Computed values

Compound & Symmetry & Functional & Result \\
\hline
HfK2Te3 & #12 & PBE & unit-cell volume (24 atoms) 864.2 Å³; volume per atom 36.01 Å³ \\
Mg3Se2Te & #156 & PET-OMat-S (machine-learned potential) & volume of the conventional unit cell (12 atoms) 352.0 Å³ \\